F6TbTl (space group Amm2) by optB86b-vdW (remark: 4f moments left out) -> total magnetic moment per formula unit 0.00 Bohr magnetons
BiSnTi6 (space group Amm2) by r²SCAN -> total magnetic moment per formula unit 0.00 Bohr magnetons
NaMoF6 (space group Fm-3m) by r2SCAN+rVV10 -> total magnetic moment per formula unit 1.00 Bohr magnetons
Mg3Ni2Ti (space group Fd-3m) by GGA-PBE -> total magnetic moment per formula unit 0.00 Bohr magnetons